We ran r²SCAN on Sr2PdAl6 in P-3m1 and found that its C11 is 82.4 GPa, its C12 is 50.3 GPa, its C13 is 41.6 GPa, its C33 is 122 GPa, its C44 is 39.7 GPa and its C14 is 10.6 GPa.
When CsFePaO5 in C2/c, no. 15 is calculated with r²SCAN+U, the energy above hull (E_hull) is 162 meV per atom, the density ρ is 5.83 g/cm3 and the DFT+SOC formation energy is -2.509 eV per atom.
We ran r²SCAN+rVV10 with HSE06 band edges on interstitial H in Ca8AsP3I4 in R-3m (in the growth that favours it most) and found that its defect formation energy ΔHD,q (q = +1, EF = EV) is -0.04 eV and its defect formation energy ΔHD,q (q = -1, EF = EV) is 2.79 eV.
When Ag3PdSc3O8 in C2/m, no. 12 is calculated with r²SCAN, the root-mean-square displacement of Ag along one axis at 298 K is 0.125 Å, the root-mean-square displacement of Pd along one axis at 298 K is 0.073 Å, the root-mean-square displacement of Sc along one axis at 298 K is 0.089 Å and the root-mean-square displacement of O along one axis at 298 K is 0.089 Å.
We ran r²SCAN on LaNi2Sn in Pmma and found that its Sn 5s electron count per atom (filled states) is 1.4, its occupied Sn 5s band center relative to the Fermi level is -7.67 eV, its Sn 5p electron count per atom (filled states) is 2.9 and its occupied Sn 5p band center relative to the Fermi level is -2.68 eV.
We ran r²SCAN on Sr2Au3Zn4Al in P-4m2 and found that its shear modulus G is 20.4 GPa, its E is 55.8 GPa, its Poisson ratio is 0.37, its density ρ is 8.38 g/cm3, its incompressibility K is 69.2 GPa and its universal elastic anisotropy index is 0.32.
We ran r²SCAN+rVV10 on Ba6PdN2 in C2/m, no. 12 and found that its cell volume per atom is 40 A^3/atom.
When Zr2PdCu3In2 in P-4m2, no. 115 is calculated with r²SCAN (remark: metallic, and in good metals electrons carry most of the heat), the Wiedemann–Franz electronic thermal conductivity at room temperature is 38 W/(m K), the Pugh's ratio B/G is 2.66, the compressional wave velocity is 4.80 km/s, the transverse wave speed cT is 2.40 km/s, the average sound speed v_avg is 2.70 km/s, the Debye temperature θD is 314 K and the minimum lattice thermal conductivity κ_min is 0.82 W/(m K).